Calculated properties

[r2SCAN meta-GGA] Mn₃Co₂₀B₆ in Fm3̄m, no. 225, (111) facet, top layer MnCo₆, then Co and, on the other side, top layer Co, then Mn: mean specific surface energy = 2.42 J/m2, mean direction-averaged surface stress (tensile positive) = 1.9 N/m